Simulation summary

Co3Si (Fm-3m, #225)
functional: DFT (r2SCAN)
remark: metallic, and in good metals electrons carry most of the heat
bulk over shear modulus: 2.21
longitudinal sound speed: 6.72 km/s
transverse sound speed: 3.57 km/s
mean sound speed: 3.99 km/s
Debye temperature: 540 K
minimum lattice thermal conductivity: 1.6 W/(m K)

Bi2MoSbO8 (Cmmm, #65)
functional: r²SCAN+U
bulk over shear modulus: 2.63
longitudinal sound speed: 5.59 km/s
transverse sound speed: 2.81 km/s
mean sound speed: 3.15 km/s
Debye temperature: 388 K
minimum lattice thermal conductivity: 1.1 W/(m K)

Mg4PtCu2 (R-3m, #166)
functional: DFT (r2SCAN)
remark: metallic, and in good metals electrons carry most of the heat
bulk over shear modulus: 2.05
longitudinal sound speed: 4.47 km/s
transverse sound speed: 2.43 km/s
mean sound speed: 2.71 km/s
Debye temperature: 313 K
minimum lattice thermal conductivity: 0.78 W/(m K)

CuSc6Se3S2 (C2/m, #12)
functional: DFT (r2SCAN)
remark: metallic, and in good metals electrons carry most of the heat
bulk over shear modulus: 1.55
longitudinal sound speed: 5.90 km/s
transverse sound speed: 3.47 km/s
mean sound speed: 3.85 km/s
Debye temperature: 427 K
minimum lattice thermal conductivity: 0.99 W/(m K)

PbZr3O4F6 (Fm-3m)
functional: DFT (r2SCAN)
bulk over shear modulus: 2.38
longitudinal sound speed: 6.39 km/s
transverse sound speed: 3.31 km/s
mean sound speed: 3.71 km/s
Debye temperature: 486 K
minimum lattice thermal conductivity: 1.4 W/(m K)

PdCuZn2 (P4/mmm, #123)
functional: DFT (r2SCAN)
remark: metallic, and in good metals electrons carry most of the heat
bulk over shear modulus: 3.45
longitudinal sound speed: 4.64 km/s
transverse sound speed: 2.12 km/s
mean sound speed: 2.39 km/s
Debye temperature: 301 K
minimum lattice thermal conductivity: 0.88 W/(m K)

Pr2Fe2O3S2 (I4/mmm, #139)
functional: DFT (r2SCAN)
bulk over shear modulus: 1.95
longitudinal sound speed: 5.27 km/s
transverse sound speed: 2.91 km/s
mean sound speed: 3.24 km/s
Debye temperature: 383 K
minimum lattice thermal conductivity: 0.97 W/(m K)

Pt6CuIn (P4/mmm)
functional: DFT (r2SCAN)
remark: metallic, and in good metals electrons carry most of the heat
bulk over shear modulus: 3.89
longitudinal sound speed: 4.11 km/s
transverse sound speed: 1.80 km/s
mean sound speed: 2.03 km/s
Debye temperature: 244 K
minimum lattice thermal conductivity: 0.70 W/(m K)

Hf2Fe2RhIrAl2 (P-4m2, #115)
functional: DFT (r2SCAN)
bulk over shear modulus: 1.67
longitudinal sound speed: 5.63 km/s
transverse sound speed: 3.25 km/s
mean sound speed: 3.61 km/s
Debye temperature: 441 K
minimum lattice thermal conductivity: 1.1 W/(m K)

Pd2InO4 (I4_1/a, #88)
functional: DFT (r2SCAN)
remark: metallic, and in good metals electrons carry most of the heat
bulk over shear modulus: 2.38
longitudinal sound speed: 5.61 km/s
transverse sound speed: 2.91 km/s
mean sound speed: 3.25 km/s
Debye temperature: 431 K
minimum lattice thermal conductivity: 1.3 W/(m K)

BaRhGa (P4/nmm, #129)
functional: r²SCAN+rVV10
remark: metallic, and in good metals electrons carry most of the heat
bulk over shear modulus: 1.66
longitudinal sound speed: 2.94 km/s
transverse sound speed: 1.70 km/s
mean sound speed: 1.89 km/s
Debye temperature: 189 K
minimum lattice thermal conductivity: 0.40 W/(m K)

RhBiAs (P21/c)
functional: DFT (r2SCAN)
remark: metallic, and in good metals electrons carry most of the heat
bulk over shear modulus: 1.79
longitudinal sound speed: 4.44 km/s
transverse sound speed: 2.51 km/s
mean sound speed: 2.79 km/s
Debye temperature: 302 K
minimum lattice thermal conductivity: 0.69 W/(m K)